Crystal; Space group; Case; Functional; Direction-averaged hole mass from G0W0 [mₑ]
RhSCl; P6_3mc, #186; start: r²SCAN, carriers: holes; G0W0@r2SCAN, with spin-orbit coupling where it matters, averaged at 300 K, over all directions; 1.97
SrIn2AsP; P6_3mc, #186; start: r²SCAN, carriers: holes; G0W0@r2SCAN, with spin-orbit coupling where it matters, averaged at 300 K, over all directions; 0.17
HfGeO4; I4_1/amd, #141; -; G0W0@r2SCAN, with spin-orbit coupling where it matters, averaged at 300 K, over all directions; 2.52